Simulation summary

TaNbW6 [P4/mmm] was studied in GGA-PBEsol, where its cell volume equals 128.4 Å³, its number of formula units Z equals 1 and its volume per atom equals 16.05 Å³.
tristrontium silicate [P6_3mc] was studied in r²SCAN, where its cell volume equals 285.8 Å³ and its number of formula units Z equals 2.
Within GGA-PBEsol, Nb2CGa MAX phase [P63/mmc] is found to have a cell volume (Z = 2) of 113.4 Å³.
hcp zinc was studied in PET-OMat-S (machine-learned potential), where its cell volume (2 atoms) equals 30.13 Å³.
Within r2SCAN+D4, BaSr3H4N4 [Imm2] is found to have a cell volume (24 atoms) of 375.5 Å³.
alpha-silicon nitride [P31c] was studied in PET-OMat-S+D3(BJ) (machine-learned potential), where its cell volume (Z = 4) equals 293.4 Å³ and its volume per atom equals 10.48 Å³.
NbWMo2S8 [P3m1] was studied in GFN1-xTB (tight binding), where its cell volume equals 205.8 Å³, its number of formula units Z equals 1 and its volume per atom equals 17.15 Å³.
Yb4Sb2O [I4/mmm] was studied in MACE-MPA-0 (machine-learned potential), where its cell volume (14 atoms) equals 349.1 Å³ and its volume per atom equals 24.94 Å³.
MgNi2Al [P4/mmm] was studied in MACE-MPA-0 (machine-learned potential), where its cell volume equals 52.04 Å³ and its number of formula units Z equals 1.
Within CHGNet 0.3.0 (machine-learned potential), KRbAg2O4 [Amm2] is found to have a cell volume of 333.6 Å³, a number of atoms in the cell of 16 and a volume per atom of 20.85 Å³.
In4AsP2N [P-42m] was studied in PET-MAD-S 1.6 (machine-learned potential), where its cell volume (8 atoms) equals 187.0 Å³.
Cs3TlAu6S5 [P31m] was studied in r2SCAN+rVV10, where its cell volume (15 atoms) equals 469.2 Å³ and its volume per atom equals 31.28 Å³.
Within r2SCAN+D3(BJ), MoSSe [P3m1] is found to have a cell volume (9 atoms) of 171.9 Å³.
Within MACE-MPA-0 (machine-learned potential), GaCuO2 [C2/m] is found to have a cell volume of 91.85 Å³ and a number of atoms in the cell of 8.
Within r2SCAN+D3(BJ), BeCa3O4 [I-42m] is found to have a cell volume of 203.3 Å³ and a number of formula units Z of 2.
Within r²SCAN, Cs6OTe2 [Fm-3m] is found to have a cell volume of 1550 Å³ and a number of atoms in the cell of 36.
CuScS2 [P3m1] was studied in r²SCAN, where its cell volume (16 atoms) equals 293.3 Å³.
RbKHfO3 [C2/c] was studied in r²SCAN, where its cell volume (Z = 4) equals 459.6 Å³.
Hf3Ir [Pm-3n] was studied in GGA-PBEsol, where its cell volume (Z = 2) equals 148.9 Å³.
GeSiO4 [C222_1] was studied in r²SCAN, where its cell volume equals 343.9 Å³, its number of formula units Z equals 4 and its volume per atom equals 14.33 Å³.
Within GGA-PBE, strontium hafnate [R3m] is found to have a cell volume (hexagonal axes) of 215.0 Å³, a number of formula units Z of 3 and a volume per atom of 14.33 Å³.
Hf2V3Pt [R-3m] was studied in mBEEF, where its cell volume (hexagonal axes) equals 286.4 Å³ and its number of formula units Z equals 3.
RbPb2PuO6 [R3] was studied in r²SCAN, where its cell volume (hexagonal axes) equals 551.1 Å³ and its number of atoms in the cell equals 30.
marcasite iron disulfide [Pnnm] was studied in GGA-PBEsol, where its cell volume equals 78.94 Å³, its number of atoms in the cell equals 6 and its volume per atom equals 13.16 Å³.